First-principles data

Ca5Cr3O12 (Pnma) / r2SCAN+U / net moment 0.20 μB/atom